First-principles data

According to r2SCAN+U, an O self-interstitial in Fe2SiO4 [R-3] has a binding energy of one added O atom of 1.34 eV, a volume that one added O atom takes up of -7.9 Å³ and a change of the cell's net moment with one O atom added of 0.00 μB.